Al2CrS4 (I-4) / r²SCAN + spin-orbit coupling / magnetocrystalline anisotropy K 0.41 MJ/m³ / MAE 0.39 meV per magnetic atom